HSE06 hybrid DFT predicts that monoclinic Pb3P2O8 (No. 15) has a calculated band gap energy Eg of the free-standing monolayer of 4.83 eV.

r2SCAN with HSE06 band edges gives a H interstitial in monoclinic BaSi2O5 (No. 15) (in the growth environment that most promotes this defect) a formation energy with the Fermi level at midgap of 0.98 eV.

r2SCAN+U gives trigonal PuYNaBr6 (No. 163) a formation energy per atom of -1.98 eV per atom.

r2SCAN meta-GGA predicts that monoclinic GaNa5Ge2 (No. 11) has a formation energy per atom of -0.20 eV per atom.

r2SCAN+rVV10 predicts that monoclinic InNaK2I4 (No. 10) has an energy above the convex hull of 34 meV atom⁻¹, a cohesive energy of 2.74 eV per atom, a ρ of 3.73 g/cm3 and a ΔEf with SOC of -1.296 eV per atom.

r2SCAN meta-GGA gives tetragonal Al2Pd2Y (No. 129) a formation energy per atom of -0.90 eV per atom.

r2SCAN meta-GGA predicts that orthorhombic In4PdRhSr2 (No. 38) has a ħω_p of 4.27 eV, a root mean square (RMS) electron velocity on the Fermi surface of 6.41 ×10⁵ m/s, a ρ·λ of 17.9 ×10⁻¹⁶ Ω m², a minimum plasma energy ħω_p of 3.75 eV, a largest principal value of ωp of 4.56 eV and a ρλ product along the best axis of 16.0 ×10⁻¹⁶ Ω m².

r2SCAN+rVV10 gives SrMn2Sb2 (P-3m1) (at 300 K) a cubic anharmonicity of the forces at classical thermal amplitudes as a percentage of the harmonic term of 22, a four-phonon percentage of the total scattering rate of heat-carrying phonons of 8 and a coherences' conductivity κC as a percentage of total lattice thermal conductivity of 1.

r2SCAN meta-GGA gives cubic Co2HfMg (No. 225) a DOS at EF with SOC of 0.35 per eV per atom and a cohesive energy per atom with spin-orbit coupling (SOC) of 4.40 eV per atom.

LAK predicts that tetragonal ScSbS (No. 129) (in the unit cell of ScAsS) has a calculated VBM–CBM gap of 0.00 eV.

r2SCAN meta-GGA gives orthorhombic Ni9Ge (No. 47) an atomic volume of 10.8 Å³ per atom.

r2SCAN meta-GGA predicts that monoclinic InCu (No. 12) has a ħω_p of 6.57 eV, a root mean square (RMS) electron velocity on the Fermi surface of 10.9 ×10⁵ m/s, a ρ·λ of 13.1 ×10⁻¹⁶ Ω m², a minimum plasma energy ħω_p of 5.99 eV, a largest principal value of ωp of 7.05 eV and a ρλ product along the best axis of 11.9 ×10⁻¹⁶ Ω m².

r2SCAN meta-GGA predicts that orthorhombic ScCuCaTeSe2 (No. 63) has a total (electronic + ionic) dielectric constant of 20.5.

MACE-MPA-0 (machine-learned potential) predicts that C54 TiSi2 (Fddd) (-2.4% uniaxial strain along [100]) has a softest optical mode frequency at q = 0 (negative if unstable) of 186.3 1/cm.

DFT (PBEsol) predicts that monoclinic Pd8V3Nb (No. 12) has a V-site bond length averaged over the 12 nearest neighbours of 2.708 Å.

r2SCAN with HSE06 band edges gives a PtGe2/c-BN(110) Schottky junction (remark: this method failed its lab check) an electron Schottky barrier of 2.45 eV and a hole Schottky barrier of 3.34 eV.

r2SCAN meta-GGA predicts that monoclinic Ir2Ti (No. 12) has a shear modulus of 157 GPa and an elastic modulus (E) of 399 GPa.

r2SCAN meta-GGA gives Rb(HF)(H2PO4) (Pna21) an average phonon frequency of the Rb atoms of 73 1/cm, an average phonon frequency of the H atoms of 1526 1/cm, an average phonon frequency of the P atoms of 629 1/cm, an average phonon frequency of the O atoms of 489 1/cm and an average phonon frequency of the F atoms of 204 1/cm.

r2SCAN with HSE06 band edges predicts that a N-for-O substitution in triclinic TiZr3Sr4O12 (No. 2) (2i position, fractional coordinates 0.24, 0.73, 0.53) has a transition level ε(2+/3+) measured from the VBM of 1.80 eV and a transition level ε(2+/3+) measured down from the CBM of 2.44 eV.

r2SCAN meta-GGA gives Cr3Mn3B8 (Pmm2) a ρ of 5.99 g/cm3.

HSE06 hybrid DFT predicts that rhombohedral Mg2Ba2As2Se (No. 166) has a calculated min. direct gap of 2.38 eV and a calculated band gap with SOC of 1.72 eV.

HSE06 hybrid DFT predicts that zinc-blende SrO (F-43m) (remark: doubtful) has a bulk elastic modulus of 66 GPa. Experiment gives SrO (rock salt, Fm-3m) a bulk modulus of 86.16 GPa (single crystal, 298 K, isothermal, ultrasonic pulse).

r2SCAN+rVV10 predicts that Cs2GeCl4 (I4/mmm) has an energy spacing of the two uppermost valence bands of 2.41 eV.

r2SCAN meta-GGA gives cubic Al (No. 223) an intensity reflection coefficient at 450 nm of 92 %, an intensity reflection coefficient at 550 nm of 92 %, an intensity reflection coefficient at 633 nm of 93 % and an intensity reflection coefficient at 650 nm of 93 %.